First-principles data

Compound, Symmetry, Method, DOS(E_F) [per eV per atom]
Ag5Pb2O6, P-31m, r2SCAN, 0.095
intermetallic CaPdIn4, "Pmma, no. 51", r2SCAN, 0.35
Ga3Cu2NiZr2Sc, "Amm2, no. 38", r2SCAN, 0.66
intermetallic Sr3ZnAl4, "Pmmn, no. 59", r2SCAN, 0.24
Sc3ZrBi2, P-4m2, r2SCAN, 0.81
intermetallic HfNi5Pt6, "Cmmm, no. 65", r2SCAN, 0.86
intermetallic Ag9GaAl2, "P4/mmm, no. 123", r2SCAN, 0.27
intermetallic BaNiAuGa2, "P4/nmm, no. 129", r2SCAN, 0.52
barium palladium platinum antimonide (Ba2PdPt4Sb3), "P-4m2, no. 115", r2SCAN, 0.52
Pt6Ga2B, Fm-3m, r2SCAN, 0.49
sodium copper selenide (NaCu6Se4), "R-3m, no. 166", r2SCAN, 0.34
calcium scandium platinum silicide (Ca2ScPt4Si3), "P-4m2, no. 115", r2SCAN, 0.43
iron germanide (Fe2Ge), "Pnma, no. 62", r2SCAN, 0.65
intermetallic Hf3TaV8, "P3m1, no. 156", r2SCAN, 1.25
intermetallic Ga5Al, "P2_1/m, no. 11", r2SCAN, 0.32
Gd6BiO12, R-3, r2SCAN, 0.35